compound	symmetry	system	functional	remark	result
tetragonal InCa₄Sb	P4/mmm	-	DFT (r2SCAN)	-	states at Fermi level with spin-orbit coupling 0.12 per eV per atom
InNpI6	C2	-	r2SCAN+rVV10	-	cohesive energy 3.02 eV/atom; density 5.46 g/cm³; formation energy with spin-orbit coupling -0.941 eV/atom
Mg2Sn2As3P	C2	-	r2SCAN+rVV10	-	energy of formation -0.4 eV per atom
hexagonal CeBaN₂	P6₃/mmc	-	a photodiode's simulation (drift-diffusion, with HSE06's gap and carriers and r2SCAN's spectrum)	-	bandwidth-efficiency product 0.00 GHz; quantum efficiency at 850 nm 0.00 %
YAu3	Pmmn	-	DFT (r2SCAN)	-	permittivity at 633 nm (ε1) -9.5; permittivity at 633 nm (ε2) 16
TlCo2PaO6	Cmcm	-	hybrid DFT (HSE06)	-	calculated band gap 3.3 eV
Li4PbPtO6	C2	-	hybrid DFT (HSE06)	-	calculated band gap 3.1 eV
orthorhombic HgNaKS₂	Cmme	-	r2SCAN+rVV10	-	electron density of states mass 0.45 m_e; effective density of conduction states at 300 K 7.7e+18 per cm³; distance to the next conduction band 0.46 eV; hole mass 1.8 m_e; hole density of states mass 4.7 m_e; effective density of valence states at 300 K 2.6e+20 per cm³
monoclinic In₃Ir₂Sr₂	C2/m	-	DFT (r2SCAN)	-	width of hyperbolic range 0.00 eV; mean interband ε2 from 800 to 2500 nm 33
MoO3	Cmcm	holes	HSE06+SOC	-	Seebeck coefficient at 900 K (doping 1e+18 per cm³) 382 μV/K; Seebeck coefficient at 900 K (doping 1e+19 per cm³) 563 μV/K; Seebeck coefficient at 900 K (doping 1e+20 per cm³) 370 μV/K; Seebeck coefficient at 900 K (doping 1e+21 per cm³) 173 μV/K
TiO₂-II	-	O monovacancy	r2SCAN with HSE06 band edges	further charges may be stable	zero phonon line (hole capture at charge +1) 3.70 eV; relaxation energy (hole capture at charge +1) 0.65 eV; mean phonon energy (hole capture at charge +1) 83 meV; lower bound on the Huang Rhys factor (hole capture at charge +1) 7.7; classical barrier to nonradiative capture (hole capture at charge +1) 3.62 eV; emission peak if radiative (hole capture at charge +1) 3.06 eV
tetragonal InIr₂Ti₂	P4/mbm	-	DFT (r2SCAN)	-	states at the Fermi level per eV per atom of its element (Ti 3d) 0.90; states at the Fermi level per eV per atom of its element (Ir 5d) 0.30; states at the Fermi level per eV per atom of its element (In 5s) 0.041; states at the Fermi level per eV per atom of its element (In 5p) 0.48
tetragonal CuPdSrSb₂	P4/nmm	-	DFT (r2SCAN)	-	shear modulus 21.1 GPa; Young's modulus 57.9 GPa; Poisson ratio 0.37; density 7.23 g/cm³; hydrostatic bulk modulus 73.6 GPa
orthorhombic RhLaSe₃	Pnma	-	DFT (r2SCAN)	-	volume 22 Å³ per atom
orthorhombic PtLaGe₂	Cmcm	-	DFT (r2SCAN)	-	shear modulus 48 GPa; Young's modulus 126 GPa
Te₀.₈₅Ga₀.₁₅ glass	-	-	a learned potential	-	density 5.556 g/cm³; number density 28.13 atoms/nm³; mean coordination 2.607